First-principles data

Q: What does LAK give for Lu2O3 in Ia-3?
A: The unit cell volume (80 atoms) is 1150 Å³.

Task: estimate the GGA-PBE result for face-centered cubic Pt.
Answer: cell volume V (4 atoms) 62.49 Å³ and volume per atom 15.62 Å³

Q: What does r²SCAN give for FeScSb in F-43m?
A: The unit-cell volume is 243.2 Å³ and the number of formula units Z is 4.

Q: What does r2SCAN+D4 give for NbNI in P4/nmm?
A: The cell volume is 122.8 Å³ and the number of atoms in the cell is 6.

Q: What does r²SCAN give for TaRh2Ru in P4/mmm?
A: The volume of the unit cell is 57.75 Å³ and the number of formula units Z is 1.

Task: estimate the GGA-PBEsol result for Au3W in Fm-3m.
Answer: volume of the conventional unit cell 268.5 Å³ and number of atoms in the cell 16

Q: What does r²SCAN give for CuHf3 in P4/mmm?
A: The unit cell volume (4 atoms) is 77.75 Å³.

Q: What does HSE give for Hg2CdMgSe4 in Amm2?
A: The unit cell volume is 457.3 Å³ and the number of atoms in the cell is 16.